First-principles data

* PdSc2Si [Amm2, orthorhombic]: DFT (r2SCAN) formation energy relative to the convex hull 42 meV/atom, energy of cohesion 5.07 eV atom⁻¹, DOS(E_F) 0.47 per eV per atom, unrenormalized Sommerfeld coefficient γ_0 4.40 mJ/(mol K²), mass density 5.00 g/cm³
* PtIn2 with 6 of 14 In atoms replaced by Ga: DFT (r2SCAN) volume change on formation from the elements -3.09 %, formation enthalpy -0.5901 eV/atom, energy with respect to the most stable combination of other phases 0.0273 eV/atom
* HfGaSbO6 [P321, trigonal]: PET-MAD, harmonic, on a structure that the potential relaxed and DFT didn't MLIP ratio of the top to the bottom of the first phonon gap (1 if gapless) 1, MLIP zero-point energy E_ZPE 71.5 meV/atom, vibrational entropy at 298 K by a learned potential 155.7 J/(mol K)
* ordered Sr0.75Ca0.25Pd2 [R3m, rhombohedral]: DFT (r2SCAN) formation energy relative to the convex hull 5 meV/atom, energy of cohesion 4.03 eV atom⁻¹, DOS(E_F) 0.38 per eV per atom, unrenormalized Sommerfeld coefficient γ_0 2.70 mJ/(mol K²), mass density 8.04 g/cm³